Calculations on Fr9Bi2Sb (Immm) with r²SCAN yield a volume of the unit cell (Z = 2) of 1305 Å³.